DFT results

Formula	Symmetry	Theory	Remark	Result
δ-TaNi3(010) on top of InSe(0001) (P6_3/mmc)	-	r2SCAN+rVV10	this method failed a lab check: work of separation	work of separation W_sep 1.40 J m-2
Ca3Au2In3	P-62m	DFT-r2SCAN	-	minimum Au–In interatomic distance 3.05 Å; minimum Ca–Au interatomic distance 3.05 Å